crystal  space group  case  functional  surface IP [eV]
GaAlTeO6  P42nm  (101) surface plane, O termination above Al, from the bulk band edges  HSE06 hybrid DFT  8.4